Co<sub>5</sub>Ti<sub>3</sub>B<sub>2</sub> (100) surface [#127], B termination above Co by DFT (r2SCAN) -> electron work function 4.8 eV
ordered W<sub>3</sub>Ge<sub>0.5</sub>Si<sub>0.5</sub> [#200] by hybrid DFT (HSE06) -> calculated band gap 0.0 eV